Calculations on VCoP in Pnma with r2SCAN yield a vanadium 3d density of states at the Fermi energy per eV per vanadium atom of 0.12, a cobalt 3d density of states at the Fermi energy per eV per cobalt atom of 0.084 and a phosphorus 3p density of states at the Fermi energy per eV per phosphorus atom of 0.016.